First-principles data

tetragonal intermetallic ZrMo₃ (space group P4/mmm)
functional: r2SCAN meta-GGA
width of the hyperbolic region: 0.00 eV
⟨ε_2^inter⟩ (800–2500 nm): 36

tetragonal cesium silver bromide (Cs₃Ag₂Br₇) (space group I4/mmm)
functional: r2SCAN+rVV10
width of the hyperbolic region: 0.36 eV
⟨ε_2^inter⟩ (800–2500 nm): 5.8

rhombohedral intermetallic CaRhPd₂Ga₄ (space group R-3m)
functional: r2SCAN meta-GGA
width of the hyperbolic region: 0.00 eV
⟨ε_2^inter⟩ (800–2500 nm): 27

monoclinic intermetallic BaCaGa (space group C2/m)
functional: r2SCAN meta-GGA
width of the hyperbolic region: 0.00 eV
⟨ε_2^inter⟩ (800–2500 nm): 27

tetragonal intermetallic Ti₃WIr₂ (space group P4/mmm)
functional: r2SCAN meta-GGA
width of the hyperbolic region: 0.00 eV
⟨ε_2^inter⟩ (800–2500 nm): 46

orthorhombic intermetallic Zn₂Ga₃Sn (space group Cmcm)
functional: r2SCAN meta-GGA
width of the hyperbolic region: 0.00 eV
⟨ε_2^inter⟩ (800–2500 nm): 123

tetragonal intermetallic Ca₄Pd₃Ag (space group P4/mmm)
functional: r2SCAN meta-GGA
width of the hyperbolic region: 0.00 eV
⟨ε_2^inter⟩ (800–2500 nm): 36

hexagonal zirconium cobalt boride (ZrCo₃B₂) (space group P6/mmm)
functional: r2SCAN meta-GGA
width of the hyperbolic region: 0.00 eV
⟨ε_2^inter⟩ (800–2500 nm): 35

rhombohedral intermetallic Ca₂Pd₃Zn (space group R-3m)
functional: r2SCAN meta-GGA
width of the hyperbolic region: 0.00 eV
⟨ε_2^inter⟩ (800–2500 nm): 36

orthorhombic terbium nickel carbide (TbNiC₂) (space group Amm2)
functional: r2SCAN meta-GGA
width of the hyperbolic region: 0.58 eV
⟨ε_2^inter⟩ (800–2500 nm): 6.2

monoclinic intermetallic BaIr₂In₈ (space group C2/m)
functional: r2SCAN meta-GGA
width of the hyperbolic region: 0.00 eV
⟨ε_2^inter⟩ (800–2500 nm): 34

trigonal intermetallic Au₄In₃Sn₃ (space group P3m1)
functional: r2SCAN meta-GGA
width of the hyperbolic region: 0.00 eV
⟨ε_2^inter⟩ (800–2500 nm): 57